Calculations on Sn2Se2S (Cmc2_1) with r2SCAN+rVV10 yield an electron occupation of the 5s subshell per tin atom of 1.7, a mean energy of the filled tin 5s states measured from the Fermi level of -6.28 eV, an electron occupation of the 5p subshell per tin atom of 1.9, an electron occupation of the 4p subshell per selenium atom of 4.3, a mean energy of the filled selenium 4p states measured from the Fermi level of -3.26 eV and an electron occupation of the 3p subshell per sulfur atom of 4.5.
With r2SCAN+rVV10, we obtain for SnSbAs2 (Cm) an electron occupation of the 5s subshell per tin atom of 1.6, a mean energy of the filled tin 5s states measured from the Fermi level of -6.88 eV, an electron occupation of the 5p subshell per tin atom of 2.2, an electron occupation of the 5s subshell per antimony atom of 1.8, a mean energy of the filled antimony 5s states measured from the Fermi level of -9.08 eV and an electron occupation of the 5p subshell per antimony atom of 2.8.
With DFT-r2SCAN, we obtain for Pt3InO6 (Cmmm) an electron occupation of the 5d subshell per platinum atom of 8.0, a mean energy of the filled platinum 5d states measured from the Fermi level of -4.06 eV, an electron occupation of the 5s subshell per indium atom of 0.7, a mean energy of the filled indium 5s states measured from the Fermi level of -6.43 eV, an electron occupation of the 5p subshell per indium atom of 0.7 and a mean energy of the filled indium 5p states measured from the Fermi level of -5.97 eV.
Calculations on TmCo12B6 (R-3m) with DFT-r2SCAN yield an electron occupation of the 5d subshell per thulium atom of 2.0, a mean energy of the filled thulium 5d states measured from the Fermi level of -3.09 eV, an electron occupation of the 3d subshell per cobalt atom of 7.8, a mean energy of the filled cobalt 3d states measured from the Fermi level of -2.35 eV, an electron occupation of the 2p subshell per boron atom of 2.7 and a mean energy of the filled boron 2p states measured from the Fermi level of -4.47 eV.
With r2SCAN+U, we obtain for TlNpO2(CO3) (P63/mmc) an electron occupation of the 5f subshell per neptunium atom of 3.9, a centre of gravity of the occupied Np 5f states with respect to the top of the valence band of -1.21 eV, an electron occupation of the 2p subshell per carbon atom of 1.4, a centre of gravity of the occupied C 2p states with respect to the top of the valence band of -7.40 eV, an electron occupation of the 2p subshell per oxygen atom of 4.5 and a centre of gravity of the occupied O 2p states with respect to the top of the valence band of -3.97 eV.
With r2SCAN+U, we obtain for CoP4O12 (P-1) an electron occupation of the 3d subshell per cobalt atom of 6.7, a centre of gravity of the occupied Co 3d states with respect to the top of the valence band of -4.76 eV, an electron occupation of the 3p subshell per phosphorus atom of 1.1, a centre of gravity of the occupied P 3p states with respect to the top of the valence band of -5.86 eV, an electron occupation of the 2p subshell per oxygen atom of 5.0 and a centre of gravity of the occupied O 2p states with respect to the top of the valence band of -3.02 eV.
Calculations on Pt3CuGa (C2/c) with DFT-r2SCAN yield an electron occupation of the 5d subshell per platinum atom of 9.1, a mean energy of the filled platinum 5d states measured from the Fermi level of -3.23 eV, an electron occupation of the 3d subshell per copper atom of 9.7, a mean energy of the filled copper 3d states measured from the Fermi level of -2.59 eV, an electron occupation of the 4s subshell per gallium atom of 1.2 and a mean energy of the filled gallium 4s states measured from the Fermi level of -7.72 eV.
Calculations on BaNiCuSi (P-3m1) with DFT-r2SCAN yield an electron occupation of the 5p subshell per barium atom of 6.0, a mean energy of the filled barium 5p states measured from the Fermi level of -14.00 eV, an electron occupation of the 3d subshell per nickel atom of 9.0, a mean energy of the filled nickel 3d states measured from the Fermi level of -1.83 eV, an electron occupation of the 3d subshell per copper atom of 9.8 and a mean energy of the filled copper 3d states measured from the Fermi level of -3.55 eV.
With DFT-r2SCAN, we obtain for Pd6Ge2S (P-62m) an electron occupation of the 4d subshell per palladium atom of 9.3, a mean energy of the filled palladium 4d states measured from the Fermi level of -3.37 eV, an electron occupation of the 4s subshell per germanium atom of 1.4, a mean energy of the filled germanium 4s states measured from the Fermi level of -9.59 eV, an electron occupation of the 4p subshell per germanium atom of 2.6 and a mean energy of the filled germanium 4p states measured from the Fermi level of -4.52 eV.
Calculations on Tl6PoO12 (R-3) with DFT-r2SCAN yield an electron occupation of the 2p subshell per oxygen atom of 4.9 and a mean energy of the filled oxygen 2p states measured from the Fermi level of -2.00 eV.
Calculations on Mn3Pd7Cu2 (Fmmm) with DFT-r2SCAN yield an electron occupation of the 3d subshell per manganese atom of 5.4, a mean energy of the filled manganese 3d states measured from the Fermi level of -3.12 eV, an electron occupation of the 4d subshell per palladium atom of 9.4, a mean energy of the filled palladium 4d states measured from the Fermi level of -2.81 eV, an electron occupation of the 3d subshell per copper atom of 9.8 and a mean energy of the filled copper 3d states measured from the Fermi level of -2.30 eV.
Calculations on C11H15N5O3S (P2_1) with r2SCAN+rVV10 yield an electron occupation of the 2p subshell per nitrogen atom of 3.5, a centre of gravity of the occupied N 2p states with respect to the top of the valence band of -4.57 eV, an electron occupation of the 3p subshell per sulfur atom of 3.8 and a centre of gravity of the occupied S 3p states with respect to the top of the valence band of -2.58 eV.